Calculated properties

| Formula | Symmetry | Case | Method | Result |
|---|---|---|---|---|
| ScGa3N4 | Cm | C on N's site, site 2a at 0.31 0 0.3, in the growth that favours it most | r²SCAN with HSE06 band edges | formation energy with Fermi level at valence band top (charge +2) 1.00 eV; formation energy with Fermi level at valence band top (charge +1) 1.62 eV; formation energy with Fermi level at valence band top (charge 0) 2.28 eV; formation energy with Fermi level at valence band top (charge -1) 3.45 eV |
| trigonal Ba9In3O2 | P-3m1, trigonal | - | r2SCAN | log moment slope with log volume 1.68; hydrostatic bulk modulus 24.5 GPa |
| PdPtNi2GeSi | P4mm | - | SG4 | lowest optical phonon at the zone centre (negative if imaginary) 97.28 cm⁻¹ |
| tetragonal YIr2Ga2 | I4/mmm, tetragonal | - | r2SCAN | plasma frequency 4.82 eV; rms Fermi velocity 6.52 ×10⁵ m/s; resistivity times mean free path 14.5 ×10⁻¹⁶ Ω m²; lowest plasma frequency 4.14 eV; highest plasma frequency 5.96 eV; resistivity times mean free path along best axis 10.0 ×10⁻¹⁶ Ω m² |
| FeSi-type TcSi | - | - | r2SCAN | volume 13.3 Å³/atom |
| monoclinic RhPt4In | C2/m, monoclinic | - | r2SCAN | electrons per atom (filled shells, Rh 4d) 8.3; band centre from the Fermi level (filled shells, Rh 4d) -2.41 eV; electrons per atom (filled shells, Pt 5d) 9.0; band centre from the Fermi level (filled shells, Pt 5d) -3.28 eV; electrons per atom (filled shells, In 5s) 1.1; band centre from the Fermi level (filled shells, In 5s) -7.10 eV |
| Cr5Rh6Ir | Immm | - | r2SCAN | states at Fermi level with spin-orbit coupling 0.83 per eV per atom; cohesive energy with spin-orbit coupling 4.78 eV/atom |
| orthorhombic KHg2F7 | Cmmm, orthorhombic | - | r2SCAN | mean Bader charge (K) 0.94 e; mean Bader charge (Hg) 1.63 e; mean Bader charge (F) -0.60 e |